Na3Fe(CO3)(PO4) [P21/m] by r²SCAN+U => mean Fe spin magnetic moment including the spin polarization it induces 4 μB
BaFeRhP2 [I-4m2] by r²SCAN+rVV10 => calculated E_gap 0.00 eV
Fr2Rb5O2Br3 [No. 139] by r²SCAN+rVV10 => mh* (ab plane) 1.1 mₑ
HfSnS3Te [No. 156] by HSE06+D3(BJ) => DOS near EF (about ±0.2 eV) 0.164 states/eV per atom
ZrCu4Al2 [No. 139] by r2SCAN meta-GGA => bulk modulus B 145 GPa
Y5HfIr6 [No. 65] by r2SCAN meta-GGA => maximum ρλ over the transport axes 27.4 ×10⁻¹⁶ Ω m²
sodium cadmium orthophosphate (NaCdPO4) [No. 62] by r2SCAN meta-GGA => phonon free energy Fph(50 K) 78 meV/atom, phonon free energy Fph(100 K) 76 meV/atom, phonon free energy Fph(200 K) 66 meV/atom, phonon free energy Fph(298 K) 49 meV/atom, phonon free energy Fph(600 K) -38 meV/atom, phonon free energy Fph(1000 K) -206 meV/atom
Sr7CaTi8O24 [No. 221] by HSE06 hybrid DFT => calculated E_gap 3.35 eV
hafnium germanate (HfGeO4) [No. 88], Mg atom occupying a Hf lattice site (Mg_Hf), 1 of 4 replaced by GAM => total magnetization of the cell 1.999 μB, largest single-site spin moment (m_max) 0.207 μB
2H-tungsten(IV) sulfide by r²SCAN+rVV10 => bandgap pressure coefficient αP -111 meV/GPa, calculated band gap volume deformation potential 3.94 eV, calculated slope of the minimum direct gap vs. ln(V/V0) -0.53 eV, bulk modulus B 35.5 GPa [experiment: bulk modulus 61 GPa]
AgAuNi10 [No. 12] by r2SCAN meta-GGA (remark: doubtful) => polycrystalline transverse sound velocity 2.710 km s⁻¹, Debye temperature from elastic constants 397.6 K
K2LaBiTe4 [No. 10] by PET-MAD-S 1.6 (machine-learned potential) => V/N 38.0 Å³/atom
dirubidium uranium hexafluoride (Rb2UF6) [No. 63] by r²SCAN+U => calculated E_gap 1.87 eV
NbCo7 [No. 225] by r2SCAN meta-GGA => volume-specific absorption cross-section σ_abs/V of a small sphere in H₂O (400–700 nm) 9.6 μm²/μm³, volume-specific absorption cross-section σ_abs/V of a small sphere in H₂O (700–1350 nm) 2.9 μm²/μm³
Ca2SnS4 [No. 62], (010) facet, top layer a half layer of Ca, then S by r²SCAN+rVV10 => outward relaxation of surface Ca atoms relative to the slab center -0.58 Å
Sc3Se2S2 [No. 12] by r2SCAN meta-GGA => λ⟨ω²⟩ (r2SCAN, with any SOC correction) 153 meV², logarithmic average phonon frequency ω_log in r2SCAN, including any spin-orbit correction 22.3 meV
YSc5Au6 [No. 71] by r2SCAN meta-GGA => Y 4d orbital occupancy per atom 2.3, occupied Y 4d band center relative to the Fermi level -2.68 eV, Sc 3d orbital occupancy per atom 1.8, occupied Sc 3d band center relative to the Fermi level -2.40 eV, Au 5d orbital occupancy per atom 9.6, occupied Au 5d band center relative to the Fermi level -5.17 eV
Nb6Ni16Ge3As4 [I4/mmm] by r2SCAN meta-GGA => V/N 12.6 Å³/atom
CuAgB2S4 [I-4] by HSE06+BSE => n at 589 nm including e–h interaction 2.884
FrAuBr3 [No. 139] by r²SCAN+rVV10 => ab-plane effective electron mass 0.14 mₑ
Ca4AuBi2 [No. 166] by r²SCAN+rVV10 => reflectance trough wavelength 400 nm, reflectivity at the dip wavelength 48 %
Cs4Zn5W6O25 [R3] by r2SCAN meta-GGA => mass density 4.82 g/cm³, ΔE vs. competing phases 92 meV/atom, cohesive energy of the solid 5.34 eV/atom
MnTi2S4 [No. 12], under 2 GPa pressure by DFT (PBEsol) => DOS near EF (about ±0.2 eV) 0.639 states/eV per atom, near-EF spin polarization -45.26 %, largest single-site spin moment (m_max) 2.631 μB
ZnIn5 [Cmmm] by r2SCAN meta-GGA => calculated E_gap 0.00 eV
CsBBr3 [Pnnm] by r²SCAN+rVV10 shifted to the HSE06 gap => threshold energy for direct absorption of 1 per micrometer 5.42 eV, calculated offset of the absorption onset above the band gap 0.11 eV, threshold energy for direct absorption of 10 per micrometer 5.71 eV, absorption coefficient at 589 nm from direct transitions 0.00 per μm, η_max of an ideal 0.5 μm thick solar cell (direct transitions only) 0.0 %
Y3CuSiS7 [No. 173], holes by HSE06 + spin-orbit coupling => S at carrier concentration 1e+18 cm⁻³ and T = 300 K 573 μV K⁻¹, S at carrier concentration 1e+19 cm⁻³ and T = 300 K 376 μV K⁻¹, S at carrier concentration 1e+20 cm⁻³ and T = 300 K 189 μV K⁻¹, S at carrier concentration 1e+21 cm⁻³ and T = 300 K 61 μV K⁻¹
LiTbSe2 [No. 166] by r2SCAN meta-GGA => Frohlich constant for electrons 1.61, e⁻ polaron binding energy 53 meV, m*_pol (electron) 0.61 mₑ, Fröhlich coupling constant α for holes 2.81, hole-polaron binding energy Eb 93 meV, averaged LO-phonon energy ELO 32 meV
monoclinic tungstia [No. 14], at T = 600 K by r2SCAN meta-GGA => percentage ratio of third-order to harmonic forces under classical thermal sampling 18, percentage contribution of four-phonon processes to the scattering of heat-carrying phonons 17, percent of lattice heat conduction due to interband phonon tunneling 27
KYMo2O8 [No. 164] by r²SCAN shifted to the HSE06 gap => index of refraction at 589 nm for light polarized perpendicular to the c-axis 1.82, refractive index for 589 nm light polarised parallel to the c-axis 1.87
SrMgRh [No. 189] by r2SCAN meta-GGA => density of electronic states at εF 0.52 per eV per atom
Ba2Ge2Si [No. 12] by r2SCAN meta-GGA => mean interband ε″ (800–2500 nm) 20
NiCuZnAl [F-43m] by r2SCAN meta-GGA => Re(ε) at 633 nm -3.9, imaginary part of the relative permittivity at 633 nm 6.0